Calculated properties

Compound, Space group, Functional, Result
EuLiPSe4, Ama2, r²SCAN+D4, conventional cell volume (28 atoms) 709.8 Å³
AsCa4F2P, Pmm2, r²SCAN, conventional cell volume 173.9 Å³; number of atoms in the cell 8; volume per atom 21.74 Å³
In4N5Sc, I-4m2, vdW-DF, conventional cell volume 333.6 Å³; number of formula units Z 2
BaIn2H2, P-3m1, r²SCAN, conventional cell volume (Z = 1) 106.9 Å³
BeRuTi2, P4/mmm, PET-OMAD-S (machine-learned potential), conventional cell volume (Z = 1) 54.03 Å³
HgMgSe2, Pmn21, PET-OMAD-S (machine-learned potential), conventional cell volume 219.3 Å³; number of formula units Z 2; volume per atom 27.41 Å³
Be2HgS4Zn, P-42m, DFT-LDA, conventional cell volume 138.7 Å³; number of formula units Z 1
strontium chromium rhenium oxide double perovskite, I4/m, r²SCAN, conventional cell volume (Z = 2) 238.0 Å³
InMg4Ti, Amm2, PET-OMat-S (machine-learned potential), conventional cell volume (Z = 2) 260.4 Å³
Cu2MgSi2Sr, P-3m1, r²SCAN, conventional cell volume (Z = 1) 109.5 Å³
Br2I2Ti, Cmmm, PET-OMat-S+D3(BJ) (machine-learned potential), conventional cell volume 314.7 Å³; number of atoms in the cell 10
GaAl2As3, Cc, r²SCAN+rVV10, conventional cell volume 543.8 Å³; number of formula units Z 4